| formula | symmetry | functional | cell volume [Å³] | number of formula units Z |
|---|---|---|---|---|
| HfZrZn2 | Fm-3m, No. 225 | HSE06 | 291.5 | 4 |
| Ta2Nb3VC3 | P3m1, No. 156 | PET-OMAD-S (machine-learned potential) | 119.1 | 1 |